Task: estimate the DFT (PBEsol) result for trigonal zinc silicon nitride (P3m1, #156).
Answer: conventional cell volume 41.68 Å³ and number of formula units Z 1

Task: estimate the r²SCAN+rVV10 result for tetragonal La₄InTe₃ (I4/mmm, #139).
Answer: unit cell volume 548.0 Å³, number of atoms in the cell 16 and volume per atom 34.25 Å³